Calculated properties

| compound | space group | case | theory | remark | result | measured |
|---|---|---|---|---|---|---|
| triclinic MgInGaTe2Se2 | P1, No. 1 | - | a photodiode's simulation (drift-diffusion, with HSE06's gap and AMSET on r²SCAN's bands) | - | photodiode bandwidth 39.44 GHz; bandwidth-efficiency product 39.44 GHz; saturation current density 6707.0 A/cm²; quantum efficiency at 430 nm 100 % | - |
| Sr5As3 | C2/m | - | r2SCAN meta-GGA | - | volume 32.4 Å³/atom | - |
| ZrHf2TaSi4 | Pmmm | - | GGA-PBEsol | - | formation energy -0.49 eV/atom | - |
| monophosphate tungsten bronze W7O17(PO4)2 | - | - | r²SCAN+U | - | formation energy -2.26 eV/atom | - |
| monoclinic Na2CePuTe4 | P2/m, No. 10 | - | r²SCAN+rVV10 | - | energy above hull 0.0 meV/atom; cohesive energy 4.01 eV/atom; density 5.92 g/cm³ | - |
| triclinic CoNi7Si8 | P-1, No. 2 | - | r2SCAN meta-GGA | - | bulk modulus 185 GPa | - |
| orthorhombic YCoIr | Imma, No. 74 | Ir-193 Mossbauer data | r2SCAN meta-GGA | - | isomer shift against Ir metal (Ir) 1.28 mm/s | - |
| hexagonal SmCuSn | P6_3mc, No. 186 | - | r²SCAN+SOC | The undoped crystal's own electrons and holes change the coefficient by 10 μV/K or more up to 10²⁰ per cm³ at 300 K, up to 10²⁰ at 600 K and up to 10²¹ at 900 K, and the second set's often at heavier doping and lower temperature too. Those values, of which some even have their sign reversed, hang on the overlap, and on giving electrons and holes the same relaxation time. r2SCAN can close a real gap. In the DFT code and without spin-orbit coupling, HSE06 gives these bands no gap | undoped carriers of each sign (300 K) 3.4e+20 per cm³; undoped carriers of each sign (600 K) 3.7e+20 per cm³; undoped carriers of each sign (900 K) 4.3e+20 per cm³ | - |
| Hg2GeO4 | Fddd | - | r2SCAN meta-GGA | - | electron Frohlich coupling 1.66; electron polaron binding 67 meV; electron polaron mass 0.57 m_e; mean longitudinal polar phonon 40 meV | - |
| orthorhombic Ca2LaPt | Pnma, No. 62 | - | r2SCAN meta-GGA | - | nearest neighbours (La–Pt) 2.82 Å; nearest neighbours (Ca–Pt) 2.99 Å | - |
| rhombohedral Ni2Co3 | R-3m, No. 166 | - | MACE-MPA-0 (machine-learned potential) | - | lowest optical phonon at the zone centre (negative if imaginary) 90.26 cm⁻¹ | - |
| cubic Cr3Ge | Fm-3m, No. 225 | under biaxial strain of -1% in the (111) plane | PBEsol+DMFT | - | largest lasting moment of a d shell in the paramagnet 0.574 μB; largest instantaneous moment of a d shell 2.090 μB; mass enhancement of the quasiparticles 1.568 | - |
| orthorhombic GeAsSe | Pnna, No. 52 | at 600 kelvin | r²SCAN+rVV10 | - | cubic forces at classical thermal displacements percent of harmonic 22; four phonon percent of heat carrying phonons scattering 18; tunnelling percent of conductivity 8 | - |
| NaMnBr2Cl | Cmcm | - | r²SCAN+U+rVV10 | - | field gradient Vzz (Cl) 7.15 ×10²¹ V/m²; field gradient's asymmetry (Cl) 0.73; quadrupole coupling size (Cl) 14.1 MHz; highest NQR line (Cl) 7.67 MHz | - |
| MgNiW2O8 | P1 | at 600 K | r²SCAN+U | - | median free path (heat carriers) 16 nm; median speed (heat carriers) 2.7 km/s; median lifetime (heat carriers) 5.1 ps | - |
| BaCN2 | R-3c | - | r2SCAN meta-GGA | - | formation energy -0.89 eV/atom | BaCN2 (phase not stated): formation enthalpy = -63.6 kcal/mol (298 K) |
| tetragonal LaMnAgGe2 | I-4m2, No. 119 | - | r2SCAN meta-GGA | - | states at the Fermi level 0.38 per eV per atom | - |
| Au3In on InAlP2(001) | - | - | r²SCAN with HSE06 band edges | this method failed its lab check | electron barrier 1.31 eV; hole barrier 0.92 eV | - |
| monoclinic ordered Mg0.25Zn0.5Hg0.25Se | C2, No. 5 | - | HSE03 | - | calculated band gap 1.69 eV | - |
| tetragonal Cs2TlCl5 | I4mm, No. 107 | (100) face, 15.4 Å thin film | DFT-LDA | - | surface ionization energy 7.07 eV | - |
| SiB3(010) (Imma)/BaF2(110) (Fm-3m) stack | - | - | r²SCAN+rVV10 with HSE06 band edges | - | valence offset (film less substrate) 4.94 eV; conduction offset (film less substrate) -1.71 eV | - |
| trigonal ordered Mg0.5Zn0.5RhGa | P-3m1, No. 164 | - | r2SCAN meta-GGA | - | width of hyperbolic range 0.00 eV; mean interband ε2 from 800 to 2500 nm 22 | - |
| orthorhombic Ba2IrO3 | Immm, No. 71 | compare: elements | RPBE | - | band gap in RPBE 0.00 eV | - |
| orthorhombic AgCd2CoF8 | Cmmm, No. 65 | - | r²SCAN+U | - | volume 14.2 Å³/atom | - |